Simulation summary

crystal	space group	functional	R at λ = 450 nm [%]	R at λ = 550 nm [%]	R at λ = 633 nm [%]	R at λ = 650 nm [%]
Ba2Ag3Ga4Sn	P-4m2, #115	r²SCAN	53	55	57	58
V2Ru3Ga	P4/mmm	r²SCAN	63	64	61	60
Nb6PtGe	Pm-3	r²SCAN	62	65	67	67
MnRuRhGa	F-43m, #216	r²SCAN	50	52	55	55
Sr3Ni4Ir2As6	Immm, #71	r²SCAN	34	44	48	49
CuTe2Se2	C2/c, #15	r²SCAN+rVV10	53	50	50	50
TiRhZnIn	F-43m, #216	r²SCAN	43	46	53	54
La2CF	R3m, #160	r²SCAN	38	28	30	30
CePdAl	P-62m, #189	r²SCAN	44	55	56	57
HfTi4N4	I4/m, #87	r²SCAN	56	68	65	63
CoIr4Ga3	I4/mmm, #139	r²SCAN	50	49	50	50
Ba3Sn2Bi2	C2/m, #12	r²SCAN+rVV10	42	44	41	41
Pd3AgAu12	P4/mmm, #123	r²SCAN	55	55	60	62
Pd2PtAg9	P4/mmm, #123	r²SCAN	47	60	66	67
Mg5PdAu2Sn2	P4/mbm, #127	r²SCAN	76	78	81	82
WN	Cm	r²SCAN	44	44	42	42
Tl2GaF8	C2/m, #12	r²SCAN	4	2	7	13
Y2NiAg3	Pmm2, #25	r²SCAN	58	59	63	64
orthorhombic platinum monogermanide	-	r²SCAN	54	50	48	48
ScAu2In2	Pmmn	r²SCAN	55	60	63	62
CoCrO4	I41md	r²SCAN+U	26	19	17	19
Co4Al11	P-1, #2	r²SCAN	50	50	51	51
Sr3Ir4Zn2	C2/m, #12	r²SCAN	43	46	45	45
Ru2HfAl	P4/mmm, #123	r²SCAN	43	40	35	35